| compound | space group | theory | result |
|---|---|---|---|
| Ba6Sn2N | P21/c | r²SCAN | electrons per atom (filled shells, N 2p) 4.7; band centre from the valence band top (filled shells, N 2p) -2.17 eV |
| La3PtSi2 | Pnma | r²SCAN | electrons per atom (filled shells, La 5d) 2.1; band centre from the Fermi level (filled shells, La 5d) -2.09 eV; electrons per atom (filled shells, La 4f) 0.2; band centre from the Fermi level (filled shells, La 4f) -1.63 eV; electrons per atom (filled shells, Pt 5d) 8.8; band centre from the Fermi level (filled shells, Pt 5d) -3.82 eV |
| Sr2Pd3In2 | C2/m | r²SCAN | electrons per atom (filled shells, Pd 4d) 9.5; band centre from the Fermi level (filled shells, Pd 4d) -2.82 eV; electrons per atom (filled shells, In 5s) 1.4; band centre from the Fermi level (filled shells, In 5s) -5.35 eV; electrons per atom (filled shells, In 5p) 2.2; band centre from the Fermi level (filled shells, In 5p) -2.30 eV |
| BaTaNbS6 | P3 | r2SCAN+rVV10 | electrons per atom (filled shells, Ba 5p) 6.0; band centre from the valence band top (filled shells, Ba 5p) -12.38 eV; electrons per atom (filled shells, Ta 5d) 3.5; electrons per atom (filled shells, Nb 4d) 3.7; electrons per atom (filled shells, S 3p) 4.6; band centre from the valence band top (filled shells, S 3p) -2.42 eV |
| Ca2Ni3GaSi4 | P-4m2 | r²SCAN | electrons per atom (filled shells, Ni 3d) 8.9; band centre from the Fermi level (filled shells, Ni 3d) -2.25 eV; electrons per atom (filled shells, Ga 4s) 1.0; band centre from the Fermi level (filled shells, Ga 4s) -7.89 eV; electrons per atom (filled shells, Ga 4p) 2.5; band centre from the Fermi level (filled shells, Ga 4p) -4.50 eV |
| Rb3UPu2Te6 | C2/m | r2SCAN+rVV10 | electrons per atom (filled shells, Pu 5f) 5.4; band centre from the valence band top (filled shells, Pu 5f) -1.09 eV; electrons per atom (filled shells, Te 5s) 1.7; band centre from the valence band top (filled shells, Te 5s) -10.77 eV; electrons per atom (filled shells, Te 5p) 4.7; band centre from the valence band top (filled shells, Te 5p) -2.42 eV |
| Li3Ag3P2S8 | P1 | r²SCAN | electrons per atom (filled shells, Ag 4d) 9.8; band centre from the valence band top (filled shells, Ag 4d) -2.85 eV; electrons per atom (filled shells, P 3p) 2.8; electrons per atom (filled shells, S 3p) 4.8; band centre from the valence band top (filled shells, S 3p) -2.77 eV |
| MgAg4 | I4/m | r²SCAN | electrons per atom (filled shells, Ag 4d) 9.9; band centre from the Fermi level (filled shells, Ag 4d) -4.99 eV |
| Zr4CoSn | P4/mcc | r²SCAN | electrons per atom (filled shells, Sn 5p) 3.0; band centre from the Fermi level (filled shells, Sn 5p) -2.82 eV |
| Cs3AsO3S | P21/m | r2SCAN+rVV10 | electrons per atom (filled shells, O 2p) 5.1; band centre from the valence band top (filled shells, O 2p) -1.75 eV; electrons per atom (filled shells, S 3p) 5.0; band centre from the valence band top (filled shells, S 3p) -0.82 eV |
| YAuIn5 | P4/mmm | r²SCAN | electrons per atom (filled shells, Y 4d) 2.3; band centre from the Fermi level (filled shells, Y 4d) -2.60 eV; electrons per atom (filled shells, Au 5d) 9.5; band centre from the Fermi level (filled shells, Au 5d) -5.65 eV; electrons per atom (filled shells, In 5s) 1.2; band centre from the Fermi level (filled shells, In 5s) -5.75 eV |
| Sr3In4Al2 | Cm | r²SCAN | electrons per atom (filled shells, In 5s) 1.2; band centre from the Fermi level (filled shells, In 5s) -6.05 eV; electrons per atom (filled shells, In 5p) 2.5; band centre from the Fermi level (filled shells, In 5p) -2.56 eV; electrons per atom (filled shells, Al 3p) 2.5; band centre from the Fermi level (filled shells, Al 3p) -2.61 eV |